Formula & Symmetry & Case & Theory & Remark & Result \\
\hline
RuMgO$_{4}$ & P2/c & - & r²SCAN & With all its spins parallel, the crystal lies 55 meV per spin above this order in r2SCAN, which is far more than in the model. So its spins don't follow the model, and none of these values can be relied on & mean spins with what they induce (Ru) 1.71 μB \\
YKP$_{4}$O$_{12}$ & C2/c & calculated at 300 K & r²SCAN & - & frequency below which heat is carried (50%) 64 cm-1; frequency below which heat is carried (90%) 454 cm-1 \\
Fe$_{3}$Ba$_{3}$Se$_{7}$ & P6$_{3}$mc & - & HSE & - & calculated least direct gap 2.05 eV \\
Mo$_{3}$Ta & Immm & - & r²SCAN & - & superconducting temperature at other mu star (0.10) 0.00 K; superconducting temperature at other mu star (0.16) 0.00 K \\